DFT results

Task: estimate the r2SCAN result for YHf4Co5 (P4/mmm).
Answer: lattice constant a 3.144 Å, lattice constant c 16.10 Å, density 11.45 g/cm³ and mean distance to the nearest neighbour 2.673 Å

Q: What does r2SCAN give for HfTi2PdNi3P4 (Pm)?
A: The lattice constant a is 6.152 Å, the lattice constant b is 3.623 Å, the lattice constant c is 6.987 Å, the density is 7.258 g/cm³, the mean distance to the nearest neighbour is 2.339 Å and the β of the conventional cell is 90.14 °.

Task: estimate the r2SCAN result for Cs2PoBrCl5 (I4mm).
Answer: lattice constant a 7.625 Å, lattice constant c 10.69 Å, density 3.911 g/cm³, mean distance to the nearest neighbour 2.893 Å, shortest distance from Cl to its first shell of neighbours 2.613 Å and longest distance from Cl to its first shell of neighbours 2.622 Å

Q: What does r2SCAN give for D022 VNi3?
A: The lattice constant a is 3.489 Å, the lattice constant c is 7.135 Å, the density is 8.682 g/cm³ and the mean distance to the nearest neighbour is 2.467 Å.
Measurements on it find a = 3.55 Å (TiAl3 type (DO22)).

Q: What does r2SCAN give for Hg5ZnSe5Te (P3) (+2% biaxial strain in the (0001) plane)?
A: The lattice constant a is 7.690 Å, the lattice constant c is 7.036 Å, the density is 7.332 g/cm³, the mean distance to the nearest neighbour is 2.628 Å, the shortest distance from Zn to its first shell of neighbours is 2.489 Å and the longest distance from Zn to its first shell of neighbours is 2.510 Å.

Q: What does r2SCAN give for CoPdNi4 (P2/m)?
A: The lattice constant a is 3.587 Å, the lattice constant b is 3.592 Å, the lattice constant c is 5.616 Å, the density is 9.687 g/cm³, the mean distance to the nearest neighbour is 2.480 Å and the mean distance from Pd to its 12 nearest neighbours is 2.551 Å.

Q: What does r2SCAN give for YScIn2N4 (I-4m2) (+1.5% biaxial strain parallel to (001))?
A: The lattice constant a is 4.804 Å, the lattice constant c is 9.131 Å, the density is 6.613 g/cm³, the mean distance to the nearest neighbour is 2.255 Å, the shortest distance from N to its first shell of neighbours is 2.221 Å and the longest distance from N to its first shell of neighbours is 2.403 Å.

Task: estimate the r2SCAN result for Ge6Se5Te (C2/m) (under 0.5 GPa pressure).
Answer: lattice constant a 17.57 Å, lattice constant b 3.974 Å, lattice constant c 8.233 Å, density 5.677 g/cm³, mean distance to the nearest neighbour 2.682 Å and shortest distance from Te to its first shell of neighbours 2.918 Å

Task: estimate the HSE06+D3 result for Nb2O5 (P-1) (under 16 GPa pressure).
Answer: lattice constant a 3.763 Å, lattice constant b 4.009 Å, lattice constant c 5.127 Å, density 6.176 g/cm³, mean distance to the nearest neighbour 1.853 Å and shortest distance from O to its first shell of neighbours 1.820 Å
Experimentally, Nb2O5 (phase not stated) at ambient pressure has a density of 4.55 g/cm³.

Task: estimate the r2SCAN result for Pb substituting for Al in BaZn3Al4 (P4/mmm) (1 in 16).
Answer: lattice constant a 4.421 Å, lattice constant c 8.459 Å, mean distance from the doped site to its 9 nearest neighbours 2.991 Å and change in volume per atom 2.243 %

Q: What does r2SCAN give for rock-salt TiC (Fm-3m)?
A: The lattice constant a is 4.333 Å, the density is 4.889 g/cm³, the mean distance to the nearest neighbour is 2.167 Å and the mean distance from Ti to its 6 nearest neighbours is 2.167 Å.
Measurements on TiC (Fm-3m) find a = 4.329 Å (NaCl (B1) type, stoichiometric composition) and a density of 4.9 g/cm³ (whisker).

Task: estimate the PBEsol result for manganese incorporated on the iron sublattice (MnFe) in EuFe4Sb12 (Im-3) (on 1 of 8 sublattice sites) (remark: not the ground state).
Answer: lattice constant a 9.083 Å and mean distance from the doped site to its 6 nearest neighbours 2.603 Å

Task: estimate the HSE06+D3 result for Au.
Answer: lattice constant a 4.056 Å
Experimentally, Au (Fm-3m) has a = 4.079 Å (cubic, 300 K).

Task: estimate the r2SCAN result for InGeP (P63mc).
Answer: lattice constant a 3.667 Å, density 5.434 g/cm³ and mean distance to the nearest neighbour 2.625 Å

Q: What does r2SCAN give for ordered Cs1.5Rb0.5S (P-4m2) (under 1.5 GPa pressure)?
A: The lattice constant a is 5.559 Å, the lattice constant c is 7.857 Å, the density is 3.750 g/cm³, the mean distance to the nearest neighbour is 3.394 Å, the shortest distance from Cs to its first shell of neighbours is 3.374 Å and the longest distance from Cs to its first shell of neighbours is 3.434 Å.

Q: What does r2SCAN give for Na2NiO2 (R-3m)?
A: The lattice constant a is 3.103 Å, the lattice constant c is 25.80 Å, the density is 3.166 g/cm³ and the mean distance to the nearest neighbour is 2.124 Å.

Task: estimate the r2SCAN result for RbK2NaBr4 (P2/m).
Answer: lattice constant a 8.005 Å, lattice constant b 4.628 Å, lattice constant c 8.055 Å, density 2.985 g/cm³, mean distance to the nearest neighbour 3.215 Å and β of the conventional cell 109.3 °

Task: estimate the HSE06 result for Cd7ZnS2Se6 (Pm).
Answer: lattice constant a 7.388 Å, lattice constant b 4.254 Å and lattice constant c 14.11 Å

Task: estimate the HSE06+D3 result for Sb4S3Se2Te (P3m1) (+1.5% strain applied along the [1-100] axis).
Answer: lattice constant a 4.014 Å, lattice constant c 19.60 Å, density 5.330 g/cm³, mean distance to the nearest neighbour 2.755 Å, shortest distance from S to its first shell of neighbours 2.620 Å and longest distance from S to its first shell of neighbours 2.931 Å

Q: What does r2SCAN give for SrTaO3 (I4/mcm)?
A: The lattice constant a is 5.698 Å, the lattice constant c is 8.091 Å, the density is 8.005 g/cm³, the mean distance to the nearest neighbour is 2.166 Å, the shortest distance from O to its first shell of neighbours is 2.021 Å and the longest distance from O to its first shell of neighbours is 2.023 Å.

Task: estimate the r2SCAN result for Ga5AlN6 (Cmmm).
Answer: lattice constant a 4.189 Å, lattice constant b 12.58 Å, lattice constant c 4.188 Å, density 6.916 g/cm³, mean distance to the nearest neighbour 2.081 Å and shortest distance from Al to its first shell of neighbours 2.049 Å

Task: estimate the PBEsol result for a film, in (0001) orientation, of CrCo3 (film thickness ~8 Å) (remark: doubtful).
Answer: lattice constant a 4.904 Å, mean distance to the nearest neighbour 2.375 Å and height between the outermost atoms 5.834 Å

Task: estimate the r2SCAN result for MoS3 (Imma) (-1% biaxial strain parallel to (001)).
Answer: lattice constant a 6.761 Å, lattice constant b 7.974 Å, lattice constant c 5.686 Å, density 4.163 g/cm³, mean distance to the nearest neighbour 2.228 Å and shortest distance from Mo to its first shell of neighbours 2.319 Å

Q: What does r2SCAN+D4 give for beta-PbO2 (P42/mnm)?
A: The lattice constant a is 4.969 Å and the lattice constant c is 3.403 Å.
As measured, PbO2 (P42/mnm) has a = 4.94, c = 3.36 Å (rutile type).